First-principles data

Task: estimate the r2SCAN result for CuMgAs2O7 (P21/c).
Answer: unit cell volume (44 atoms) 527.1 Å³ and volume per atom 11.98 Å³

Q: What does EAM (force field) give for orthorhombic TiMo$_{2}$Co (Imm2)?
A: The unit-cell volume (Z = 2) is 122.2 Å³ and the volume per atom is 15.27 Å³.

Task: estimate the PET-OMat-S (machine-learned potential) result for CoAl (P-6m2).
Answer: volume of the conventional unit cell 24.58 Å³ and number of formula units Z 1

Q: What does r2SCAN give for tetragonal ZrZnAl$_{2}$ (P4/mmm)?
A: The volume of the conventional unit cell (Z = 1) is 66.84 Å³.

Task: estimate the r2SCAN result for monoclinic Au$_{2}$Hf$_{2}$O$_{5}$ (C2/m).
Answer: volume of the conventional unit cell 1527 Å³ and number of formula units Z 12

Q: What does rVV10 give for RbOs2O6 (Fd-3m)?
A: The unit cell volume (72 atoms) is 1076 Å³.

Q: What does SCAN+rVV10 give for Hf2TiAl (P4/mmm)?
A: The unit-cell volume is 73.80 Å³ and the number of formula units Z is 1.

Q: What does r²SCAN+rVV10 give for orthorhombic NbBeBi (Cmcm)?
A: The unit cell volume (Z = 4) is 233.8 Å³ and the volume per atom is 19.48 Å³.

Q: What does r2SCAN give for tetragonal Zn$_{2}$ScPN$_{4}$ (I$\bar{4}$)?
A: The cell volume is 181.6 Å³ and the number of formula units Z is 2.

Task: estimate the PBE result for orthorhombic Mg$_{2}$Cu (Fddd).
Answer: unit-cell volume (Z = 16) 874.1 Å³

Q: What does r2SCAN give for tetragonal IrCuGa$_{2}$ (P4/mmm)?
A: The unit cell volume is 54.17 Å³ and the number of atoms in the cell is 4.

Q: What does HSE06 give for triclinic CsAlC$_{2}$S$_{5}$O (P1)?
A: The volume of the unit cell is 221.5 Å³ and the number of atoms in the cell is 10.